formula & method & remark & result \\
\hline
cubic TiW(100) [bcc (100)] on a tetragonal NiSi3P4(100) substrate & r2SCAN+rVV10 with HSE06 band edges & this method failed a lab check: a barrier's change between two metals on one substrate & electron barrier 0.485 eV; hole barrier 0.428 eV \\
tetragonal Hf3Si2(110) on an orthorhombic MoO3(100) substrate & r2SCAN+rVV10 with HSE06 band edges & this method failed a lab check: a barrier's change between two metals on one substrate & electron barrier 0.12 eV; hole barrier 3.08 eV \\
hexagonal Sr(10-10) on a hexagonal GaN(10-10) substrate & r2SCAN+rVV10 with HSE06 band edges & this method failed a lab check: a barrier's change between two metals on one substrate & electron barrier 1.14 eV; hole barrier 2.06 eV \\
film of Er5Si3 on Si(001), with segregated C & r2SCAN with HSE06 band edges & this method failed its lab check; 4f levels left out & electron barrier 0.22 eV; hole barrier 0.90 eV \\
monoclinic TaSb2(001) on a rhombohedral RbNdS2(0001) substrate & r2SCAN+rVV10 with HSE06 band edges & this method failed a lab check: a barrier's change between two metals on one substrate; 4f levels left out & electron barrier 2.79 eV; hole barrier 0.289 eV \\
Pm-3m PrCd(100) on I-42m Ag2BaGeS4(110) & r2SCAN+rVV10 with HSE06 band edges & this method failed a lab check: a barrier's change between two metals on one substrate; 4f levels left out & electron barrier 0.552 eV; hole barrier 1.07 eV \\
tetragonal TiAl(101) on an orthorhombic MoO3(100) substrate & r2SCAN+rVV10 with HSE06 band edges & this method failed a lab check: a barrier's change between two metals on one substrate & electron barrier 0.17 eV; hole barrier 3.03 eV \\
film of V on BAs(001) & r2SCAN with HSE06 band edges & this method failed a lab check: a barrier's change between two contacts on one III–V crystal; this method failed a lab check: a barrier's change between two nitrides or other such compounds on Si or Ge & electron barrier 0.85 eV; hole barrier 0.91 eV \\
film of TiAl2 on Ge(110) & r2SCAN with HSE06 band edges & this method failed its lab check & electron barrier 0.39 eV; hole barrier 0.26 eV \\
film of TiC on c-BN(110) & r2SCAN with HSE06 band edges & this method failed its lab check & electron barrier 3.33 eV; hole barrier 2.45 eV \\
cubic TiW(110) [bcc (110)] on a cubic Ca3PN(110) substrate & r2SCAN+rVV10 with HSE06 band edges & this method failed a lab check: a barrier's change between two metals on one substrate & electron barrier 0.32 eV; hole barrier 1.29 eV \\
orthorhombic Cu3Ge(001) on a rhombohedral MgCN2(01-12) substrate & r2SCAN+rVV10 with HSE06 band edges & this method failed a lab check: a barrier's change between two metals on one substrate & electron barrier 2.61 eV; hole barrier 2.42 eV \\
film of Mo2B on c-BN(001) & r2SCAN with HSE06 band edges & this method failed its lab check & electron barrier 3.25 eV; hole barrier 2.53 eV \\
W(111) [Im-3m] on an orthorhombic Sb2Se3(100) substrate & r2SCAN+rVV10 with HSE06 band edges & this method failed a lab check: a barrier's change between two metals on one substrate & electron barrier 0.911 eV; hole barrier 0.430 eV \\
rhombohedral PdCoO2(01-12) on a cubic GaSb(110) substrate & r2SCAN+rVV10 with HSE06 band edges & this method failed a lab check: a barrier's change between two metals on one substrate & electron barrier 0.454 eV; hole barrier 0.161 eV \\
monolayer InSe on Mg(0001) & r2SCAN+rVV10 with HSE06 band edges & the sheet didn't stay whole; this method failed a lab check: a barrier's change between two contacts, against spectra & electron barrier 0.351 eV; hole barrier 2.061 eV \\
film of Hf5Sn3 on SiGe(110) & r2SCAN with HSE06 band edges & this method failed its lab check & electron barrier 0.89 eV; hole barrier 0.14 eV \\
trigonal Ag2F(10-10) on a tetragonal ZrO2(001) substrate & r2SCAN+rVV10 with HSE06 band edges & this method failed a lab check: a barrier's change between two metals on one substrate & electron barrier 2.79 eV; hole barrier 2.90 eV \\
cubic Ag(100) on a cubic KHgF3(100) substrate & r2SCAN+rVV10 with HSE06 band edges & this method failed a lab check: a barrier's change between two metals on one substrate & electron barrier 0.899 eV; hole barrier 1.27 eV \\
4H-SiC covered by amorphous Si0.6Hf0.4O1.71N0.19 & r2SCAN with hybrid band edges & a learned potential made the glass; this method failed a lab check: barrier for electrons & electron barrier 1.61 eV \\
Pmmn Cu3Ge(001) on P-3m1 Pr2O2S(0001), fit 3 & r2SCAN+rVV10 with HSE06 band edges & this method failed a lab check: a barrier's change between two metals on one substrate; 4f levels left out & electron barrier 1.62 eV; hole barrier 2.26 eV \\
Pm-3m BaNbO3(111) on R-3m YOF(0001) & r2SCAN+rVV10 with HSE06 band edges & this method failed a lab check: a barrier's change between two metals on one substrate & electron barrier 1.67 eV; hole barrier 4.99 eV \\
ML HfS2 on a 1T-TaS2 electrode & r2SCAN+rVV10 with HSE06 band edges & this method failed a lab check: a barrier's change between two contacts, against spectra & electron barrier 0.394 eV; hole barrier 1.66 eV \\
the interface of TiC(111) on 4H-SiC(000-1) & DFT (r2SCAN) & the cell has a built-in field; an idealized interface; this method failed its lab check on Si and Ge & electron barrier 0.42 eV; hole barrier 2.18 eV \\